Computed values

Q: What does DFT (PBEsol) give for Mn4Al2InGa [P4/mmm, tetragonal] ((1,1) superlattice)?
A: The volume is 13.6 Å³/atom.

Task: estimate the SCAN result for HfAuAl [P-6m2, hexagonal] (remark: doubtful: it includes the strain energy of another functional's geometry).
Answer: energy relative to the F-43m structure 58.51 meV/atom

Task: estimate the optB88-vdW result for tetragonal YSi2.
Answer: density of states within about 0.4 eV of the Fermi level 0.446 states/eV per atom

Task: estimate the r²SCAN+U result for Zn2Mn3O8 [C2/m].
Answer: isochoric specific heat at 298 K 0.551 J/(g K)

Task: estimate the r²SCAN+rVV10 result for F-43m GaP(100) on I-42d ZnSiAs2(100), fit 2.
Answer: shortest distance across 2.32 Å and interface dipole 0.37 eV

Q: What does r²SCAN+rVV10 give for the tetragonal TaAs(001)/orthorhombic Hf3AlN(010) interface?
A: The shortest distance across is 2.85 Å.

Task: estimate the r²SCAN+SOC result for Y3GeTe2 [P-3m1, trigonal].
Answer: volume 28.3 Å³/atom

Task: estimate the DFT (r2SCAN) result for Sc8SiAs3Te4 [R-3m].
Answer: mean Bader charge (Sc) 1.61 e, mean Bader charge (Si) -2.03 e, mean Bader charge (As) -1.85 e and mean Bader charge (Te) -1.32 e